Simulation summary

[r²SCAN] weberite-type Sm3TaO7 (#63): average Bader charge of Sm = 2.21 e, average Bader charge of Ta = 3.04 e, average Bader charge of O = -1.38 e
[r²SCAN] ordered Zr0.5Ti0.5Si2 (#38): average Bader charge of Zr = 1.41 e, average Bader charge of Ti = 1.27 e, average Bader charge of Si = -0.67 e